Q: What does AMSET without the carriers' screening of phonons (r2SCAN's bands fitted to HSE06's, with spin-orbit coupling) give for tetragonal Cu₂BeGeS₄ (I4̄, No. 82) (temperature: 600, bands: hse06, carriers: electrons, doping: 19)?
A: The μe (AMSET, 600 K) is 48 cm2/V·s, the AMSET electron mobility along the second-best axis at 600 K is 51 cm2/V·s, the fraction of electron scattering due to polar phonons in the pure crystal at 600 K is 86 %, the 1/τ_POP (electrons, pure crystal, 600 K) is 55.3 per ps, the electron mobility at n = 10¹⁹ cm⁻³ and 600 K (AMSET) is 32 cm2/V·s and the electrical conductivity at an electron concentration of 10¹⁹ cm⁻³ and 600 K (AMSET) is 52 S/cm.

Task: estimate the AMSET without the carriers' screening of phonons (r2SCAN's bands fitted to HSE06's, with spin-orbit coupling) result for NaGaO2 (Pna21).
Answer: μe (AMSET, 600 K) 18 cm2/V·s, (S²σ)_max (n-type, T = 600 K, AMSET) 1.7 μW/(cm K²), AMSET-predicted Seebeck coefficient α at 600 K for 10¹⁹ cm⁻³ electron doping -240 uV/K, ZT at optimal n-type doping (T = 600 K, assumed κL) 0.09, AMSET electron mobility along the second-best axis at 600 K 18 cm2/V·s and 1/τ_POP (electrons, pure crystal, 600 K) 217.1 per ps

Q: What does AMSET without the carriers' screening of phonons (r2SCAN's bands fitted to HSE06's, with spin-orbit coupling) give for Zn2PN3 (Cmc21)?
A: The μe (AMSET, 600 K) is 49 cm2/V·s, the (S²σ)_max (n-type, T = 600 K, AMSET) is 3.1 μW/(cm K²), the AMSET-predicted Seebeck coefficient α at 600 K for 10¹⁹ cm⁻³ electron doping is -218 uV/K, the ZT at optimal n-type doping (T = 600 K, assumed κL) is 0.16, the AMSET electron mobility along the second-best axis at 600 K is 52 cm2/V·s and the 1/τ_POP (electrons, pure crystal, 600 K) is 93.0 per ps.

Q: What does AMSET without the carriers' screening of phonons (r2SCAN's bands fitted to HSE06's, with spin-orbit coupling) give for Bi2O2S (Pnnm)?
A: The μe (AMSET, 600 K) is 42 cm2/V·s, the (S²σ)_max (n-type, T = 600 K, AMSET) is 2.7 μW/(cm K²), the AMSET-predicted Seebeck coefficient α at 600 K for 10¹⁹ cm⁻³ electron doping is -199 uV/K, the ZT at optimal n-type doping (T = 600 K, assumed κL) is 0.14, the AMSET electron mobility along the second-best axis at 600 K is 50 cm2/V·s and the 1/τ_POP (electrons, pure crystal, 600 K) is 168.7 per ps.